Calculated properties

r2SCAN predicts that Cd₂HfCN₄ (space group P3̄m1, No. 164) has a conventional cell volume of 111.4 Å³, a number of atoms in the cell of 8 and a volume per atom of 13.93 Å³.
GFN1-xTB (tight binding) predicts that In₈P₇As (space group Fmm2, No. 42) has a unit cell volume of 1714 Å³ and a number of formula units Z of 4.
PET-MAD-S 1.6 (machine-learned potential) gives Lu2MoO6 (space group I-42m) a cell volume (18 atoms) of 241.9 Å³.
PBE predicts that AlGa₄As₂Sb₃ (space group R3m, No. 160) has a cell volume (hexagonal axes) of 841.6 Å³ and a number of atoms in the cell of 30.
r2SCAN+rVV10 gives AmGa₂Se₄ (space group Cccm, No. 66) a cell volume V of 715.7 Å³ and a number of formula units Z of 4.
PBE gives Ni₂NBr (space group P3m1, No. 156) a unit cell volume of 58.23 Å³, a number of atoms in the cell of 4 and a volume per atom of 14.56 Å³.
r2SCAN+rVV10 predicts that Li3AlF6 (space group Pna21) has a cell volume V of 369.6 Å³ and a number of atoms in the cell of 40.
PBEsol gives CuLiSc₄ (space group Cmmm, No. 65) a unit-cell volume (Z = 2) of 238.3 Å³.
PET-MAD-S 1.6 (machine-learned potential) predicts that ω-Ta (space group P6/mmm) has a volume of the conventional unit cell of 54.72 Å³, a number of atoms in the cell of 3 and a volume per atom of 18.24 Å³.
r2SCAN predicts that FeGa2Al (space group P42/mnm) has a volume of the unit cell of 246.9 Å³ and a number of formula units Z of 4.
SOGGA gives LaNi2In2B (space group P4/mmm) a cell volume V of 101.4 Å³ and a number of formula units Z of 1.
r2SCAN predicts that Nb₂LiO₅ (space group Cmcm, No. 63) has a unit cell volume (Z = 4) of 400.6 Å³.